Calculated properties

anti-K2NiF4-type Ca4Sb2O was studied in r2SCAN and r2SCAN+rVV10, where its ε(0) equals 22.
CrVAsO6 (P42nm) was studied in r2SCAN+U and HSE06, where its ε(0) equals 21.
Within GGA-PBEsol, CuAgZnSiS4 (I-4, No. 82) (remark: doubtful) is found to have an ε(0) of 10.
orthorhombic barium indate (+1.2% uniaxial strain along [100]) was studied in r²SCAN, where its ε(0) equals 15.
CuC3N3H4Br (P-1, No. 2) was studied in r2SCAN and r2SCAN+rVV10, where its ε(0) equals 4.
Within r2SCAN+U and HSE06, Mg30ZnNiO32 (P4/mmm, No. 123) is found to have an ε(0) of 10.
pyrite-type GeN2 (+1% biaxial strain in the (001) plane) was studied in r²SCAN, where its ε(0) equals 15.
Within GGA-PBEsol, Sr4As2HBr (R-3m) is found to have an ε(0) of 19.